When Tl$_3$Tm$_3$PaS$_8$ [R$\bar{3}$m, #166] is calculated with r2SCAN+rVV10, the average volume per atom is 27 Å^3/atom.
When P41212 SiO2(100) on R-3m SrCN2(01-12) is calculated with r2SCAN+rVV10, the shortest interatomic distance across the interface is 1.72 Å.
When Ba$_3$SiS$_5$ [I4/mcm, #140] is calculated with r2SCAN+rVV10 shifted to the HSE06 gap, the static refractive index n(0) is 2.21, the electronic dielectric constant is 4.89, the refractive index at 589 nm is 2.30, the long-wavelength Δn is 0.004, the double refraction for 589 nm light is 0.005 and the Abbe number V$_d$ is 20.
We ran r2SCAN meta-GGA on Lu$_2$Zn$_2$O$_5$ [Pnma, #62] and found that its average volume per atom is 12 Å^3/atom.
We ran r2SCAN+U on BaTb$_2$Mn$_2$O$_7$ [C2/m, #12] and found that its mass per unit volume is 7.38 g cm⁻³.
We ran r2SCAN+rVV10 on OsOF$_4$ [P2$_1$/c, #14] and found that its bulk-to-shear modulus ratio is 1.69, its longitudinal elastic wave velocity (v$_l$) is 2.43 km/s, its shear wave velocity is 1.40 km/s, its average elastic wave velocity v$_m$ is 1.55 km/s, its Debye temperature is 195 K and its minimum lattice thermal conductivity is 0.52 W/(m·K).
We ran r2SCAN meta-GGA on La4PtGa12 [Im-3m] and found that its total magnetic moment per atom is 0.0 Bohr magnetons per atom.
When orthorhombic KSr2USe5 [Immm] is calculated with r2SCAN+rVV10, the VB1–VB2 splitting in the spin channel of the VBM is 0.37 eV.
When the Ti$_2$V$_2$Mn (101) surface [I4/mmm, #139] (11.8 Å thin film) is calculated with DFT (PBEsol), the electron work function is 3.5 eV.
When BaMgIn$_{11}$ [C2/m, #12] is calculated with r2SCAN meta-GGA, the C$_{11}$ is 52.2 GPa, the C$_{12}$ is 32.3 GPa, the C$_{13}$ is 33.7 GPa, the C$_{22}$ is 60.3 GPa, the C$_{23}$ is 32.4 GPa and the C$_{33}$ is 43.6 GPa.
We ran r2SCAN+SOC on the Sr$_2$Sb$_2$Te (101) surface [I4/mmm, #139] (4.2 Å thin film) and found that its surface ionization potential (IP) is 3.3 eV.
We ran r2SCAN+rVV10 on CsPbTbCl6 [P312] and found that its electron DOS mass m$_{de}$ is 3.8 m_0, its N$_c$ at 300 K is 1.8e+20 cm^-3, its energy separation between the two lowest conduction bands is 0.06 eV, its m$_h$* is 7.7 m_0, its valence-band density-of-states effective mass is 8.0 m_0 and its hole effective density of states (Nv) at 300 K is 5.6e+20 cm^-3.
When Ge$_2$As$_2$Te$_5$ (0001) covered by TaSi$_2$ (0001) is calculated with r2SCAN+rVV10 with HSE06 band edges (remark: this method failed a lab check: a barrier's change between two metals on one substrate), the n-type SBH is 0.09 eV and the p-type SBH is 0.36 eV.
We ran PET-OMAD-S (machine-learned potential) on YLu$_3$Zr$_2$P$_6$ [Amm2, #38] (+0.75% (010) biaxial strain) and found that its minimum optical phonon frequency ω$_{min}$ at the Γ point (imaginary modes negative) is 51.81 cm^-1.
When Y$_2$ScHfN$_4$ [P2/m, #10] is calculated with r2SCAN meta-GGA, the avg. Bader charge (Y) is 1.86 e, the avg. Bader charge (Sc) is 1.85 e, the avg. Bader charge (Hf) is 2.26 e and the avg. Bader charge (N) is -1.96 e.
When Cs$_2$SnI$_4$Cl$_2$ [C2/m, #12] is calculated with derived from r2SCAN and from the RPA on the volume (on r2SCAN's orbitals), the contraction due to the RPA correction is 6.1 %.